Computed values

InGa$_2$Se$_3$ (indium gallium selenide) [C2/m], constrained to the InGa$_2$Te$_3$ lattice by HSE06+D3(BJ) => calculated smallest direct gap 1.340 eV